Task: estimate the r2SCAN+rVV10 result for the NiAl(110)/1L-arsenene junction (remark: the sheet didn't stay whole).
Answer: unrelaxed work of separation 1.357 J/m², spacing 2.338 Å, work function of the contact 4.905 eV and change of vacuum level on adding the sheet -0.643 eV

Task: estimate the r²SCAN result for AmN [Fm-3m].
Answer: volume 15.7 Å³ per atom